Compound	Symmetry	Method	Remark	Result
ScLi5O4	#61	DFT-r2SCAN	-	conventional cell volume 801.6 Å³; number of formula units Z 8
Zr2Y2S7	#44	DFT-r2SCAN	-	volume of the unit cell (22 atoms) 436.9 Å³; volume per atom 19.86 Å³
AlGa3S6	#8	SevenNet-0 (machine-learned potential)	-	unit-cell volume 391.9 Å³; number of formula units Z 2
Ge4TeSe3	#160	r2SCAN+rVV10	-	unit-cell volume (hexagonal axes, 24 atoms) 586.6 Å³
CaPtF6	R-3	optB86b-vdW	-	unit cell volume (hexagonal axes) 343.4 Å³; number of formula units Z 3
BiCuO2	P21/m	r2SCAN+U	-	unit cell volume (8 atoms) 136.7 Å³
Ta3W3N4	P4mm	DFT-PBEsol	-	volume of the unit cell (Z = 1) 115.0 Å³
L12 AuCu3	-	DFT-r2SCAN	-	unit cell volume (4 atoms) 52.08 Å³
perovskite ScGdO3	-	SevenNet-l3i5+D3(BJ) (machine-learned potential)	-	cell volume (20 atoms) 250.3 Å³
Zn3Rh2Ni	#123	DFT-HSE06	-	cell volume V (Z = 1) 77.34 Å³
SnCdAg2S2Se2	#42	DFT-r2SCAN	-	cell volume (32 atoms) 839.3 Å³
Nb2S	P4/nmm	GFN1-xTB (tight binding)	doubtful: it relaxed to a cell whose proportions differ from the given one's by over 8%	cell volume 101.4 Å³; number of atoms in the cell 6
ReSm2C2	#62	DFT-r2SCAN	-	conventional cell volume (20 atoms) 352.0 Å³
C32H26P2O4	#2	vdW-DF3-opt2	-	conventional cell volume 590.8 Å³; number of atoms in the cell 64
Zn5Sr	#216	DFT (LDA)	-	conventional cell volume 416.3 Å³; number of formula units Z 4
CuTe	P-3m1	r2SCAN+D4	-	cell volume (Z = 2) 94.36 Å³; volume per atom 23.59 Å³